Compound; Symmetry; Theory; Remark; Result
ScPuI6; No. 12; r2SCAN+rVV10 shifted to the HSE06 gap; -; "computed absorption onset relative to the band gap 0.38 eV; direct optical absorption onset E_onset at 10 μm⁻¹ 2.90 eV; α at 589 nm (direct transitions only) 0.00 per μm; ideal solar cell efficiency for a 0.5 μm thick absorber with direct absorption only 8.4 %"
YScIrCu; No. 216; r²SCAN; -; "nearest-neighbour bond length d(Sc–Ir) 2.89 Å; nearest-neighbour bond length d(Y–Cu) 2.89 Å; nearest-neighbour bond length d(Y–Ir) 2.89 Å"
ZnSnSbP; Cc; r2SCAN+rVV10; -; net magnetization 0.00 μB per atom
Pt3As2; No. 72; r²SCAN; -; "bandwidth of hyperbolic dispersion 0.00 eV; mean ε2 over 800–2500 nm (interband only, no Drude term) 43"
BaPd; No. 194; r²SCAN; -; ΔHf -0.59 eV per atom
Ta (110)/1L Sb2Te3; -; r2SCAN+rVV10; the sheet didn't stay whole; "rigid work of separation 3.818 J/m²; interfacial spacing 2.21 Å; WF of the contact 4.902 eV; E_vac(with sheet) − E_vac(without sheet) -0.460 eV"
C3H8NaO6P; No. 14; r2SCAN+rVV10; -; "Na-site Vzz 1.11 ×10²¹ V/m²; EFG asymmetry (Na) 0.82; absolute value of the nuclear quadrupole coupling constant of sodium 2.80 MHz; highest NQR transition frequency for Na 1.55 MHz; P-site Vzz 1.22 ×10²¹ V/m²; EFG asymmetry (P) 0.68"
Cs5TaO4Cl2; No. 38; r2SCAN+rVV10; -; "absolute value of the nuclear quadrupole coupling constant of chlorine 3.70 MHz; highest NQR transition frequency for Cl 1.90 MHz"